First-principles data

| formula | space group | theory | principal EFG component V_zz at the Zn site [×10²¹ V/m²] | η of the EFG at Zn | Zn NQCC (absolute value) [MHz] | frequency of the uppermost Zn NQR line [MHz] |
|---|---|---|---|---|---|---|
| Cs3ZnF5 | I4/mcm, No. 140 | r²SCAN | -1.16 | 0.00 | 3.42 | 1.03 |